Computed values

LDA gives MnGa4 (space group Im-3m) a unit-cell volume (Z = 2) of 163.9 Å³ and a volume per atom of 16.39 Å³. r²SCAN gives B4Al3Sb4As3 (space group R3m) a unit-cell volume (hexagonal axes, 42 atoms) of 855.3 Å³.